Simulation summary

| formula | space group | case | method | mean in-plane tensile surface stress [N/m] |
|---|---|---|---|---|
| Sr2Cu2HfS5 (31-1) | C2/m, No. 12 | terminated by Cu over SrS | r2SCAN | 0.7 |